Task: estimate the PBEsol result for Co2ZnCd2MgO6 (space group Cm, No. 8) (remark: doubtful: it includes the strain energy of another functional's geometry).
Answer: energy of mixing from MgCd2Zn3O6 and MgCd2Co3O6 in the Cm structure 10.01 meV/atom